## TlF (100) grown on Sb2Te3 (0001)
r²SCAN+rVV10 results
interfacial work of separation: 0.287 J/m²
minimum interfacial distance: 3.78 Å
dipole potential step across the interface: 0.00851 eV

## Ni2B (211) grown on Ni2Si (100)
r²SCAN+rVV10 results
interfacial work of separation: 4.52 J/m²
minimum interfacial distance: 2.03 Å
Φ(Ni2B) − Φ(Ni2Si): 0.70 eV

## CsAu (110) grown on InP (110)
r²SCAN+rVV10 results
interfacial work of separation: 0.609 J/m²
minimum interfacial distance: 2.83 Å
dipole potential step across the interface: -2.21 eV

## hexagonal BN (0001) grown on NaHF2 (01-12)
r²SCAN+rVV10 results
interfacial work of separation: 0.23 J/m²
minimum interfacial distance: 2.86 Å
dipole potential step across the interface: -0.11 eV